The N_O–V_Zn complex in indium gallium zinc oxide [P2/m] (ordered mixed crystal) was studied in r²SCAN (remark: the host may rearrange around N_O–v_Zn(+1); the host may rearrange around N_O–v_Zn(0); N_O–v_Zn can rearrange into a lower defect), where its metastable charge-state transition level (1+/0) referenced to the VBM equals 1.38 eV.
Within r²SCAN, the V_Hf–Liᵢ complex in monoclinic hafnium dioxide is found to have a metastable charge-state transition level (1-/2-) referenced to the VBM of 1.04 eV.
Within r²SCAN, the Ge_Ga–Hᵢ complex in beta-gallia [C2/m] is found to have a metastable charge-state transition level (1+/0) referenced to the VBM of 2.10 eV.
The Si_C–Cᵢ complex in 4H-carborundum was studied in r²SCAN (remark: Si_C–C_i(+2) has rearranged away from the named sites), where its metastable charge-state transition level (3+/2+) referenced to the VBM equals 0.51 eV and its metastable charge-state transition level (2+/1+) referenced to the VBM equals 2.24 eV.
Within HSE06, the C_O–Ti_Zr complex in monoclinic zirconium oxide [P2₁/c] is found to have a metastable charge-state transition level (1-/2-) referenced to the VBM of 2.84 eV and a metastable charge-state transition level (1-/2-) under the CBM of 2.37 eV.
Within r²SCAN, Ga on Al's site next to interstitial H in wurtzite AlN [P63mc] is found to have a metastable charge-state transition level (1+/0) referenced to the VBM of 3.36 eV and a metastable charge-state transition level (0/1-) referenced to the VBM of 1.85 eV.
The Ge_Si–P_Si complex in β-trisilicon tetranitride [P6₃/m] was studied in HSE06 (remark: Ge_Si–P_Si(-5) has rearranged away from the named sites; some electrons of Ge_Si–P_Si(-5) may be the host's own; Ge_Si–P_Si(-5) may not be converged), where its metastable charge-state transition level (4-/5-) referenced to the VBM equals 5.17 eV and its metastable charge-state transition level (4-/5-) under the CBM equals 0.61 eV.
The S_As–Se_As complex in gallium monoarsenide was studied in HSE06 (remark: the host may rearrange around S_As–Se_As(0)), where its metastable charge-state transition level (1+/0) referenced to the VBM equals 0.73 eV and its metastable charge-state transition level (1+/0) under the CBM equals 0.62 eV.
Sc on Ce's site in ceria (CeO2) [Fm-3m] was studied in r²SCAN, where its metastable charge-state transition level (0/1-) referenced to the VBM equals 0.18 eV.
The Cl_O–Mg_Al complex in α-aluminium oxide [R3̄c] was studied in HSE06, where its metastable charge-state transition level (2+/1+) referenced to the VBM equals 0.68 eV, its metastable charge-state transition level (2+/1+) under the CBM equals 7.42 eV, its metastable charge-state transition level (1+/0) referenced to the VBM equals 0.51 eV and its metastable charge-state transition level (1+/0) under the CBM equals 7.59 eV.
Within r²SCAN, C_O in cassiterite (tin(IV) oxide) is found to have a metastable charge-state transition level (3+/2+) referenced to the VBM of -0.02 eV and a metastable charge-state transition level (0/1-) referenced to the VBM of 1.20 eV.
Within HSE06, V_As in aluminium arsenide is found to have a metastable charge-state transition level (3+/2+) referenced to the VBM of 0.46 eV, a metastable charge-state transition level (3+/2+) under the CBM of 1.63 eV, a metastable charge-state transition level (2+/1+) referenced to the VBM of 0.20 eV, a metastable charge-state transition level (2+/1+) under the CBM of 1.89 eV, a metastable charge-state transition level (1+/0) referenced to the VBM of 1.38 eV and a metastable charge-state transition level (1+/0) under the CBM of 0.72 eV.